We ran r²SCAN on the (110) surface of HfAu2Zn (space group Fm-3m) (6.9 Å film) and found that its electronic density of states near the Fermi level (within about 0.2 eV) is 0.581 states/eV per atom.
When Sr2Pt6Si (space group #12) (+3% uniaxial strain along [100]) is calculated with HSE06, the electronic density of states near the Fermi level (within about 0.2 eV) is 0.223 states/eV per atom, the strain energy is 7.662 meV atom⁻¹ and the stress along the uniaxial loading direction (positive for tension) is 4.211 GPa.
When MnCo2In (space group Fm-3m) is calculated with r²SCAN, the electronic density of states near the Fermi level (within about 0.2 eV) is 0.986 states/eV per atom, the average Fermi velocity is 2.998 10⁵ m/s, the spin polarisation in the vicinity of the Fermi level is -56.95 % and the largest atomic spin magnetic moment is 3.475 μ_B.
When bromine (Br) (space group #71) is calculated with PBEsol+D3(BJ), the electronic density of states near the Fermi level (within about 0.2 eV) is 0.511 states/eV per atom, the average Fermi velocity is 8.592 10⁵ m/s and the total-energy difference E − E_Cmce is 67.53 meV atom⁻¹.
We ran AM05 on HfMnIr2 (space group #225) and found that its electronic density of states near the Fermi level (within about 0.2 eV) is 0.250 states/eV per atom, its average Fermi velocity is 4.195 10⁵ m/s, its spin polarisation in the vicinity of the Fermi level is -36.21 % and its largest atomic spin magnetic moment is 3.741 μ_B.
When SrAgZn (space group P4/nmm) is calculated with HSE06, the electronic density of states near the Fermi level (within about 0.2 eV) is 0.538 states/eV per atom.
We ran MS1 on Ti4AuAsN2 (space group P-6m2) and found that its electronic density of states near the Fermi level (within about 0.2 eV) is 0.417 states/eV per atom.
When GdNi2P2 (space group I4/mmm) (-0.8% uniaxial strain along [100]) is calculated with EV93, the electronic density of states near the Fermi level (within about 0.2 eV) is 0.328 states/eV per atom, the spin polarisation in the vicinity of the Fermi level is 0.40 % and the largest atomic spin magnetic moment is 6.743 μ_B.